First-principles data

We ran PBEsol on SrBaNa2B2O6 (Cm) and found that its cell volume is 307.4 Å³ and its number of formula units Z is 2.

We ran r2SCAN on AlNiTh (P-62m) and found that its cell volume is 173.7 Å³, its number of formula units Z is 3 and its volume per atom is 19.30 Å³.

We ran r2SCAN+rVV10 on AlMgCa2 (Fm-3m) and found that its volume of the unit cell (16 atoms) is 440.8 Å³.

We ran PET-MAD-S 1.6 (machine-learned potential) on TiS2 (P42/nmc) and found that its unit cell volume is 112.8 Å³ and its number of atoms in the cell is 6.